DFT results

PET-OMat-S (machine-learned potential) predicts that CrPt₅ (P6̄2m) has a volume of the unit cell (6 atoms) of 91.12 Å³.
r2SCAN+rVV10 gives MnSb₂Se₄ (C2/m) a volume of the unit cell (28 atoms) of 731.6 Å³.
r²SCAN gives H₆PtSr₂ (Cmce) a volume of the unit cell of 435.6 Å³, a number of atoms in the cell of 36 and a volume per atom of 12.10 Å³.
PET-OMat-S (machine-learned potential) gives CrO₁₂TaV₄ (Cmmm) a volume of the unit cell (Z = 2) of 383.6 Å³ and a volume per atom of 10.66 Å³.
GGA-PBEsol predicts that AgAl₆Co (P6̄m2) has a volume of the unit cell of 124.7 Å³ and a number of formula units Z of 1.
r2SCAN+U gives CaCoF₆ (Fm3̄m) a volume of the unit cell of 518.7 Å³, a number of atoms in the cell of 32 and a volume per atom of 16.21 Å³.
rVV10 predicts that GeIn2Te4 (R-3m) has a volume of the unit cell (hexagonal axes) of 660.3 Å³, a number of atoms in the cell of 21 and a volume per atom of 31.44 Å³.
SevenNet-l3i5 (machine-learned potential) gives AsGaIn₃N₃ (Amm2) a volume of the unit cell of 282.7 Å³ and a number of formula units Z of 2.